K2PmScSe4 in P2/m by r2SCAN+rVV10 shifted to the HSE06 gap => static refractive index n(0) 2.36, ε∞ 5.57, RI at 589 nm 2.56, Δn (long-wavelength limit) 0.168, refractive-index anisotropy at 589 nm 0.255, direct absorption edge (α = 1 μm⁻¹) 3.09 eV
MgHgS₂ in Cm, #8, conduction-band electrons by HSE06+SOC => thermoelectric power (TEP) at 600 K with doping of 1e+18 per cubic centimetre -386 μV/K, thermoelectric power (TEP) at 600 K with doping of 1e+19 per cubic centimetre -198 μV/K, thermoelectric power (TEP) at 600 K with doping of 1e+20 per cubic centimetre -65 μV/K